When monoclinic Ag2AuCoO4 (Pm) is calculated with hybrid DFT (HSE06), the magnetic moment is 0.00 μB per formula unit.

When rhombohedral CaN2 (R-3m) is calculated with vdW-DF3-opt2, the magnetic moment is 0.00 μB per formula unit.

When NiSnO3 (R3c) is calculated with r²SCAN+U, the magnetic moment is 0.00 μB per formula unit.

When monoclinic Ag4Ba3Sr (Pm) is calculated with DFT (r2SCAN), the magnetic moment is 0.00 μB per formula unit.

When cubic spinel CaFe2O4 is calculated with DFT (r2SCAN), the magnetic moment is 0.00 μB per formula unit.

When orthorhombic Fe2RbS3 (Cmcm) is calculated with DFT (r2SCAN), the magnetic moment is 0.00 μB per formula unit.

When Sc3HfN4 (R-3m) is calculated with DFT (r2SCAN), the magnetic moment is 0.00 μB per formula unit.

When tetragonal O13Sr5Ti5 (P4/m) is calculated with DFT (r2SCAN) (remark: the magnetic order is undecided), the magnetic moment is 4.00 μB per formula unit.

When GdPdCd (P-62m) is calculated with DFT (r2SCAN), the magnetic moment is 7.51 μB per formula unit.

We ran DFT (r2SCAN) on monoclinic Al2Ga3V4 (C2/m) and found that its magnetic moment is 0.00 μB per formula unit.

We ran r²SCAN+rVV10 on orthorhombic MoNPSe3 (Pmma) and found that its magnetic moment is 0.00 μB per formula unit.

When tetragonal ORb2 (P4/nmm) is calculated with DFT (r2SCAN), the magnetic moment is 0.00 μB per formula unit.

We ran r²SCAN+rVV10 on rhombohedral Cl6KOs (R-3) and found that its magnetic moment is 0.00 μB per formula unit.

When monoclinic Eu2O4Si (P2_1/m) is calculated with DFT (r2SCAN), the magnetic moment is 14.0 μB per formula unit.

When L12 Ni3Mn (Pm-3m) is calculated with DFT (r2SCAN), the magnetic moment is 5.54 μB per formula unit.

We ran DFT (r2SCAN) on MgScSe2 (P-3m1) and found that its magnetic moment is 0.00 μB per formula unit.